Calculated properties

- Pt2RhZn (Pmm2): WC density of states within about 0.2 eV of the Fermi energy 1.274 states/eV per atom, mean magnitude of the group velocity on the Fermi surface 2.480 10⁵ m/s
- LiAg (R-3m): LDA density of states within about 0.2 eV of the Fermi energy 0.322 states/eV per atom, mean magnitude of the group velocity on the Fermi surface 10.01 10⁵ m/s, isotropically averaged Drude plasma energy 7.711 eV, free-carrier plasma energy in the ab plane 8.240 eV, ħω_p,c 6.526 eV, ⟨ρλ⟩ (orientational average) 9.039 10⁻¹⁶ Ω m²